Mg2Ni2In3 [C2/m, No. 12]; DFT-r2SCAN; wavelength of the reflectance dip 520 nm; reflectivity at the dip 55 %
Ca2AgO3 [C2/m, No. 12]; DFT-r2SCAN; volume per atom 13.5 Å³/atom